* OsThP (P4/nmm): r2SCAN ρ 12.62 g/cm³, cohesive energy per atom 6.61 eV/atom, electronic DOS g(E_F) 0.39 per eV per atom
* cubic NH4MnF3 (P-43m): r2SCAN+rVV10 ρ 2.91 g/cm³, cohesive energy per atom 3.86 eV/atom [experiment: NH4MnF3 (cubic perovskite, Pm-3m): density = 2.83 g/cm³ (X-ray diffraction)]
* K4SeS (R-3m): r2SCAN ρ 2.07 g/cm³, signed distance to the hull of all other phases (positive above) 3 meV/atom, cohesive energy per atom 2.76 eV/atom
* NaScS2O8 (C2/m): r2SCAN+rVV10 ρ 2.85 g/cm³, signed distance to the hull of all other phases (positive above) -7 meV/atom, cohesive energy per atom 5.06 eV/atom
* Fe4ReTi3 (Im-3m): LDA ρ 9.48 g/cm³, electronic DOS g(E_F) 1.00 per eV per atom
* Hg2Ag2Na8S7 (Fmm2): r2SCAN ρ 3.87 g/cm³, cohesive energy per atom 2.66 eV/atom
* potassium uranate (I4/mmm): r2SCAN ρ 5.08 g/cm³, signed distance to the hull of all other phases (positive above) -65 meV/atom, cohesive energy per atom 5.50 eV/atom
* AgSiAs (R3m): r2SCAN+rVV10 ρ 5.15 g/cm³, signed distance to the hull of all other phases (positive above) 161 meV/atom, cohesive energy per atom 3.60 eV/atom
* BaMnO5P (C2/m): r2SCAN+U ρ 4.30 g/cm³, signed distance to the hull of all other phases (positive above) 110 meV/atom
* Ta3Zr5N4 (P4/mmm): r2SCAN ρ 9.88 g/cm³, signed distance to the hull of all other phases (positive above) 27 meV/atom, cohesive energy per atom 7.25 eV/atom, electronic DOS g(E_F) 0.43 per eV per atom
* YAlB2O6 (R-3): r2SCAN ρ 3.98 g/cm³, signed distance to the hull of all other phases (positive above) 17 meV/atom, cohesive energy per atom 6.88 eV/atom
* Cd4GdLi4 (I4/mmm): r2SCAN ρ 5.88 g/cm³, signed distance to the hull of all other phases (positive above) 24 meV/atom, cohesive energy per atom 1.86 eV/atom, electronic DOS g(E_F) 0.48 per eV per atom
* BiAgSCl2 (Cmcm): r2SCAN ρ 5.73 g/cm³, signed distance to the hull of all other phases (positive above) -21 meV/atom, cohesive energy per atom 2.90 eV/atom
* Rh2ThGe2 (P4/nmm): r2SCAN ρ 10.64 g/cm³, signed distance to the hull of all other phases (positive above) -39 meV/atom, cohesive energy per atom 5.86 eV/atom, electronic DOS g(E_F) 0.59 per eV per atom
* Ni2Ta2BP (Pmc2_1): PBE ρ 11.96 g/cm³, signed distance to the hull of all other phases (positive above) 27 meV/atom, cohesive energy per atom 6.60 eV/atom, electronic DOS g(E_F) 0.59 per eV per atom
* ZnRu2Nb (Fm-3m): PBEsol ρ 10.49 g/cm³, electronic DOS g(E_F) 0.88 per eV per atom
* KIr4Zn2P2 (P4/mmm): r2SCAN ρ 10.71 g/cm³, signed distance to the hull of all other phases (positive above) 56 meV/atom, cohesive energy per atom 4.80 eV/atom, electronic DOS g(E_F) 0.35 per eV per atom
* TiTlF5 (I2_12_12_1): r2SCAN+U ρ 5.06 g/cm³
* CrFeS3 (C2/m): r2SCAN ρ 3.65 g/cm³, signed distance to the hull of all other phases (positive above) 72 meV/atom, cohesive energy per atom 4.14 eV/atom
* Cr3Rb2Se4 (Cm): r2SCAN+rVV10 ρ 4.33 g/cm³, signed distance to the hull of all other phases (positive above) 43 meV/atom, cohesive energy per atom 3.57 eV/atom
* lithium disilicate (Ccc2): r2SCAN ρ 2.46 g/cm³, signed distance to the hull of all other phases (positive above) -2 meV/atom, cohesive energy per atom 5.80 eV/atom [experiment: density = 2.454 g/cm³ (orthorhombic)]
* In37ZnCdRh5 (P1): r2SCAN ρ 7.89 g/cm³, cohesive energy per atom 2.86 eV/atom, electronic DOS g(E_F) 0.37 per eV per atom
* K3AuN6 (P-3m1): r2SCAN+rVV10 ρ 2.90 g/cm³, signed distance to the hull of all other phases (positive above) 78 meV/atom, cohesive energy per atom 3.72 eV/atom
* IrScAs (P4/nmm): r2SCAN+rVV10 ρ 9.69 g/cm³, cohesive energy per atom 5.97 eV/atom, electronic DOS g(E_F) 0.51 per eV per atom
* Li2FeInO4 (Pm): r2SCAN ρ 4.37 g/cm³, cohesive energy per atom 4.57 eV/atom
* Ti2LiSi2 (P4/mbm): r2SCAN ρ 3.52 g/cm³, signed distance to the hull of all other phases (positive above) 174 meV/atom, electronic DOS g(E_F) 0.51 per eV per atom
* MnPS4 (P-1): r2SCAN+rVV10 ρ 2.82 g/cm³, cohesive energy per atom 3.77 eV/atom
* VBa3K3As4 (P6_3mc): r2SCAN ρ 3.87 g/cm³, signed distance to the hull of all other phases (positive above) 12 meV/atom, cohesive energy per atom 3.20 eV/atom
* Zn4BaAs2 (Cmmm): r2SCAN+rVV10 ρ 6.50 g/cm³, signed distance to the hull of all other phases (positive above) 137 meV/atom, cohesive energy per atom 2.62 eV/atom, electronic DOS g(E_F) 0.22 per eV per atom
* Bi2RbF7 (C2): r2SCAN+rVV10 ρ 6.40 g/cm³, signed distance to the hull of all other phases (positive above) 47 meV/atom, cohesive energy per atom 3.94 eV/atom
* Cu2ZnSiTe4 (P-42c): r2SCAN ρ 5.71 g/cm³, cohesive energy per atom 3.09 eV/atom, electronic DOS g(E_F) 0.043 per eV per atom [experiment: Cu2ZnSiTe4 (stannite, I-42m): density = 5.77 g/cm³ (300 K, X-ray)]
* KAuTl2 (P63/mmc): r2SCAN ρ 8.90 g/cm³, cohesive energy per atom 2.27 eV/atom, electronic DOS g(E_F) 0.49 per eV per atom